Calculated properties

- tetragonal Cs4NaNp3O12 [I4/mmm, no. 139]: r²SCAN+U energy above hull (E_hull) 15 meV atom⁻¹, density ρ 6.99 g/cm³
- monoclinic Nd2RhCu [P2_1/m, no. 11]: r2SCAN meta-GGA (remark: 4f moments left out) net magnetic moment μ 0.00 μB/atom
- hexagonal Ca3CrN3 [P6_3/m, no. 176]: r2SCAN meta-GGA wavelength of the dip in R(λ) 420 nm, reflectivity at the dip 19 %
- zinc-blende indium phosphide, Cd on the In site (Cd_In): r²SCAN+rVV10 with HSE06 band edges (0/−1) level relative to the valence band maximum 0.04 eV, (0/−1) level's depth below the conduction band minimum 1.37 eV; vs experimental value: InP (F-43m): defect level above the valence band = 0.057 eV (for Cd, acceptor), defect level above the valence band = 56.3 meV (for Cd, acceptor, In site, free-to-bound luminescence)
- BaZnOS [Pca21], neutral S vacancy, 32-atom cell, from the pure elements: r²SCAN+D4 (remark: doubtful: it includes the strain energy of another functional's geometry) defect formation energy 3.93 eV
- tetragonal CrPt5 [P4/mmm, no. 123], (110) slab, 7.7 Å thick film: PET-OMat-S (machine-learned potential) γ_surf 2.06 J/m²
- triclinic C11H18Cl2N4OPdS [P-1, no. 2]: r²SCAN+rVV10 absolute value of eQV_zz/h at the sulfur nucleus 32.8 MHz, frequency of the uppermost S NQR line 16.6 MHz
- tetragonal Y2NbIr4Si3 [P-4m2, no. 115]: r2SCAN meta-GGA elastic shear modulus 64.3 GPa, elastic modulus (E) 174 GPa, Poisson's coefficient ν 0.35, density ρ 10.8 g/cm³, bulk modulus (K) 191 GPa, universal anisotropy 0.35
- YVO4 [I41/amd], +4.5% shear strain between [001] and [100]: HSE06 hybrid DFT lowest optical phonon frequency at Γ (imaginary shown as negative) 104.4 1/cm
- orthorhombic Sr2PtAu3 [Pmm2, no. 25]: r2SCAN meta-GGA cell volume per atom 25.1 Å^3/atom
- tetragonal NaAlSnS4 [I-4, no. 82]: HSE06 hybrid DFT enthalpy of formation -0.95 eV/atom
- CsCoS2 [Immm]: MACE-MPA-0 (machine-learned potential) (remark: doubtful: it relaxed to a cell whose proportions differ from the given one's by over 8%) lowest optical phonon frequency at Γ (imaginary shown as negative) 21.75 1/cm
- orthorhombic BaY2ZnO5 [Pnma, no. 62]: r2SCAN meta-GGA 5p-projected electron count per Ba site in the occupied bands 5.9, occupied Ba 5p band center relative to the valence band maximum -11.39 eV, 4d-projected electron count per Y site in the occupied bands 1.3, occupied Y 4d band center relative to the valence band maximum -2.80 eV, 3d-projected electron count per Zn site in the occupied bands 9.9, occupied Zn 3d band center relative to the valence band maximum -5.09 eV
- K2TlPbCl6 [P21/c]: r²SCAN+rVV10 enthalpy of formation -1.62 eV/atom
- tetragonal MoCuAl4 [P4/mmm, no. 123], (101) slab, 6.7 Å thick film: DFT (PBEsol) (remark: doubtful: the cells may differ in a second way, such as a distortion that only some of them made, so their differences needn't come from the stated change) γ_surf 1.08 J/m²
- monoclinic GaV2O5 [C2/c, no. 15]: r²SCAN+U net magnetic moment μ 0.00 μB/atom